Calculated properties

| Crystal | Symmetry | Functional | Remark | Result |
|---|---|---|---|---|
| MgMo9Zn7Al18Ge | P1 | r2SCAN meta-GGA | - | volume of the unit cell (36 atoms) 531.0 Å³; volume per atom 14.75 Å³ |
| Th2Co | C2/m | r2SCAN meta-GGA | - | unit cell volume (Z = 4) 294.2 Å³ |
| In3Al2GaN5As | Cm | PET-OMat-S (machine-learned potential) | - | cell volume (24 atoms) 361.9 Å³ |
| TmAg2B2C | I4/mmm | SevenNet-l3i5 (machine-learned potential) | - | volume of the conventional unit cell (12 atoms) 165.4 Å³; volume per atom 13.78 Å³ |
| InGaSb2 | R3m | GGA-PBEsol | - | unit-cell volume (hexagonal axes, 48 atoms) 1517 Å³ |
| garnet-type Co3Al2Si3O12 | - | r2SCAN+D3 | D3 may have made this false | unit cell volume (160 atoms) 1482 Å³; volume per atom 9.260 Å³ |
| TiGaTa2C4 | P2/m | HSEsol | - | unit cell volume 83.97 Å³; number of formula units Z 1 |
| Ge5Si | I-4m2 | GGA-PBE | - | unit-cell volume 279.7 Å³; number of formula units Z 2 |
| LaYO3 | P2/m | GGA-PBEsol | - | volume of the conventional unit cell (Z = 2) 146.7 Å³ |
| Pr7ScNi8Bi8 | F-43m | HSE06 hybrid DFT | - | unit cell volume 2275 Å³; number of atoms in the cell 96 |
| M'-YTaO4 | P2/c | GGA-PBEsol | - | unit cell volume 145.0 Å³; number of atoms in the cell 12 |
| Ni(C4H6N8)(N3)2 | P-1 | r2SCAN meta-GGA | - | cell volume 512.0 Å³; number of atoms in the cell 50; volume per atom 10.24 Å³ |
| C15 LaRh2 | Fd-3m | GGA-PBE | - | unit cell volume 456.2 Å³; number of atoms in the cell 24 |
| YScS2 | R-3m | r2SCAN meta-GGA | - | volume of the unit cell (hexagonal axes) 232.7 Å³; number of atoms in the cell 12 |
| CdS | P63mc | GGA-PBE | - | cell volume V (12 atoms) 312.3 Å³ |
| ZrRh6Si4 | P-6m2 | r2SCAN meta-GGA | - | unit cell volume (Z = 1) 154.7 Å³; volume per atom 14.06 Å³ |
| Pt8Si | I4/mmm | r2SCAN meta-GGA | - | unit cell volume 269.5 Å³; number of formula units Z 2; volume per atom 14.97 Å³ |
| Ti3Ir2CuGaAl2 | Amm2 | r2SCAN+SOC | - | cell volume V 266.2 Å³; number of formula units Z 2 |
| SrCaS4 | P4/nbm | vdW-DF-cx | - | conventional cell volume 264.1 Å³; number of formula units Z 2; volume per atom 22.01 Å³ |
| Y6CoBiSb | P-6 | PET-MAD-S 1.6 (machine-learned potential) | - | unit cell volume 245.4 Å³; number of atoms in the cell 9 |
| DyYV2O8 | I-4m2 | GGA-PBEsol | - | volume of the unit cell (24 atoms) 315.5 Å³ |
| RbIBr2 | Pnma | r2SCAN+rVV10 | - | cell volume 577.6 Å³; number of atoms in the cell 16 |
| SnPb3CGe3 | P3m1 | GGA-PBEsol | - | volume of the unit cell 217.4 Å³; number of formula units Z 1 |
| fcc In | - | r2SCAN+rVV10 | - | unit-cell volume (4 atoms) 102.6 Å³ |